Crystal & Symmetry & Method & Largest coupling of a longitudinal thickness vibration [%] & Largest longitudinal piezoelectric strain coefficient [pC/N] & Largest longitudinal piezoelectric stress coefficient [C/m²] & Largest transverse coefficient e31,f of a clamped film [C/m²] & Largest longitudinal piezoelectric voltage coefficient [mV m/N] & Largest harvesting figure e31,f²/ε [GPa] \\
\hline
AlY$_{9}$Ge$_{3}$S$_{21}$ & R3 & r2SCAN meta-GGA & 21.1 & 55.1 & 1.68 & 1.58 & 219.6 & 13.3 \\